[DFT (r2SCAN)] KAuTe (Pmma): cell volume V = 218.8 Å³, number of atoms in the cell = 6
[DFT (r2SCAN)] Sc2PS (P4/mmm): cell volume V (4 atoms) = 72.76 Å³
[PET-OMAD-S (machine-learned potential)] Ti5In3 (Cmmm): cell volume V (Z = 2) = 288.4 Å³
[r2SCAN+U] Y2CrO4 (Immm): cell volume V = 201.0 Å³, number of formula units Z = 2